DFT results

* NaCl-type YP: r²SCAN plasma energy ħω_p 1.7 eV, root-mean-square Fermi velocity 0.59 ×10⁶ m/s, Allen–Dynes logarithmically averaged phonon energy 28 meV, coupling-weighted RMS phonon energy 31 meV, product λ⟨ω²⟩ of electron-phonon coupling strength and mean-square phonon energy 91 meV², phonon energy at 50% of the integrated e-ph coupling strength λ 31 meV
* In3Pt2 (space group P-3m1, #164): r²SCAN plasma energy ħω_p 5.4 eV, root-mean-square Fermi velocity 1.05 ×10⁶ m/s, Allen–Dynes logarithmically averaged phonon energy 9.8 meV, coupling-weighted RMS phonon energy 12 meV, product λ⟨ω²⟩ of electron-phonon coupling strength and mean-square phonon energy 32 meV², phonon energy at 50% of the integrated e-ph coupling strength λ 8.9 meV